First-principles data

r2SCAN meta-GGA predicts that monoclinic BaV2SiO8 (C2/m, No. 12) has an incompressibility of 66 GPa.
r2SCAN meta-GGA gives orthorhombic ordered Mg0.25Cd0.25Zn0.5O (Pmn21, No. 31) an incompressibility of 131 GPa.
DFT (PBEsol) gives tetragonal LuIrPt2Si (P4mm, No. 99) an incompressibility of 173 GPa.
r2SCAN meta-GGA gives MgCuP (P-62m) an incompressibility of 102 GPa.
r2SCAN meta-GGA predicts that monoclinic Sr2Pd6Sb (C2/m, No. 12) has an incompressibility of 97 GPa.
r2SCAN+U predicts that orthorhombic CoPdPt2O6 (Cmmm, No. 65) has an incompressibility of 217 GPa.
DFT (PBEsol) predicts that trigonal Mg2PbF6 (P-31m, No. 162) has an incompressibility of 73 GPa.
MACE-MPA-0 (machine-learned potential) predicts that hexagonal Ti3ZnGa3Ge2 (P-62m, No. 189) has an incompressibility of 117 GPa.